First-principles data

Calculations on Mg2TeSe [R-3m, rhombohedral] with r²SCAN shifted to the HSE06 gap + spin-orbit coupling yield a RI (long-wavelength limit) of 2.62, a high-frequency dielectric constant of 6.86, a RI at 589 nm of 2.85, a long-wavelength birefringence of 0.014, a double refraction for 589 nm light of 0.049 and a lowest photon energy with direct absorption coefficient α_dir ≥ 1 μm⁻¹ of 2.27 eV.
Calculations on Sr2AlAsO6 [Fm-3m, cubic] (uniaxial strain ε = -1% along [111]) with r2SCAN yield an atomic volume of 10.7 Å3/atom.
With r2SCAN, we obtain for ZnO2 [Pa-3, cubic] a root-mean-square displacement of Zn along one axis at 0 K of 0.041 Å and a root-mean-square displacement of O along one axis at 0 K of 0.054 Å.
Calculations on MnZrF6 [R-3, rhombohedral] (with the lattice vectors of MnVF6) with BLYP yield a calculated E_gap of 2.22 eV.
With r2SCAN, we obtain for the (1 3 3) surface of orthorhombic Y3Ge5 a γ_surf of 0.88 J/m².
Calculations on Mn2Pd3CuIn2 [R3m, rhombohedral] with r2SCAN yield a density of states at the Fermi level of 0.33 per eV per atom.
Calculations on Ba2Cu3O5 [Cmmm, orthorhombic] with r2SCAN yield an atomic volume of 14.9 Å3/atom.
With HSE06, we obtain for the point defect Se(Te) (site 3 of 6) in MgHg2Te3 [P3m1, trigonal] (1-in-18 replacement) a calculated largest energy gap near the Fermi level of 0.403 eV and a calculated E_gap (HOMO-LUMO) of 0.403 eV.